DFT results

Crystal & Space group & Case & Theory & Remark & Result \\
\hline
Sc4Mg5Co2 & P2/m & - & r2SCAN & - & calculated E_g 0.00 eV \\
Ba2SrMg2Cu2P4 & P-3m1 & - & HSE06 & - & calculated E_g 0.80 eV \\
Cs2BaNpO6 & Fm-3m & - & r2SCAN & - & DOS at the Fermi level (SOC included) 0.90 per eV per atom \\
Cs3CrBr6 & P21/c & - & r²SCAN+U+rVV10 & - & volume per atom 38.5 Å³/atom \\
Sr5SeS4 & C2/m & N atom occupying a Se lattice site (NSe) & r²SCAN+rVV10 with HSE06 band edges & - & spectral width of the emission at T = 300 K (h⁺ capture, initial q = -1) 0.48 eV \\
LiMg(NH3)2(BH4)3 & P63/m & - & r2SCAN & - & shear modulus 9.2 GPa; Young's modulus 23.5 GPa; ν 0.28; mass per unit volume 0.89 g/cm3; bulk modulus 17.6 GPa; universal anisotropy 0.24 \\
R-3m Bi2Te3(0001) on R-3m KBiS2(10-11) & - & - & r²SCAN+rVV10 & - & work of separation per unit area 0.21 J/m^2; d_min (film–substrate) 3.33 Å; potential step due to the interface dipole 0.28 eV \\
LiB2N2H11 & P21/c & - & r²SCAN+rVV10 & - & 2p-projected electron count per B site in the occupied bands 2.5; DOS-weighted average of E − E_VBM over occupied B 2p states -2.66 eV; 2p-projected electron count per N site in the occupied bands 4.3; DOS-weighted average of E − E_VBM over occupied N 2p states -5.44 eV; 1s-projected electron count per H site in the occupied bands 0.8; DOS-weighted average of E − E_VBM over occupied H 1s states -4.25 eV \\
CoCrS3 & P21/m & - & r2SCAN & - & stiffness coefficient c46 11.3 GPa \\
V4GaC3 & P63/mmc & - & r2SCAN & - & volume per atom 10.3 Å³/atom \\
ZrPd14Au & P4/mmm & neutral Pd vacancy (VPd) (site 1 of 5), 32-atom cell & r2SCAN & - & avg. 1NN radial relaxation around the defect (+ outward, − inward) -0.039 Å; largest atomic shift in the host crystal 0.043 Å \\
Li4CrF6 & P21/c & - & r²SCAN+U shifted to the HSE06 gap & - & direct absorption onset at α = 1 μm⁻¹ 6.46 eV; calculated onset energy in excess of the band gap E_g 1.91 eV; direct absorption onset at α = 10 μm⁻¹ 9.33 eV; direct optical absorption coefficient α at λ = 589 nm 0.00 per μm; limiting efficiency of a 0.5-micrometre-thick solar cell based on the direct absorption spectrum 0.0 % \\
La3Au3Al & C2/m & - & r2SCAN & - & La 5d partial density of states at the Fermi level per eV per La atom 1.15; La 4f partial density of states at the Fermi level per eV per La atom 0.12; Au 5d partial density of states at the Fermi level per eV per Au atom 0.073; Al 3p partial density of states at the Fermi level per eV per Al atom 0.78 \\
BiCdF6 & P-31c & - & r2SCAN & - & magnetic moment 0.00 μ_B/atom \\
glassy Al–O (40 at.% Al and 60 at.% O) & - & C atom occupying an Al site (CAl) & HSE06 & this method missed its lab check; a learned potential made the glass & σ of the vertical level E − E_V over sites, q = 0 → +1 0.73 eV; σ of the vertical level E − E_V over sites, q = 0 → -1 0.74 eV \\
Cs2NaAlF6 & Fm-3m & S substituting for F, 1 in 24 & rMGGAC & - & total spin moment m_s of the cell 0.997 μ_B; maximum site-projected spin moment 0.536 μ_B \\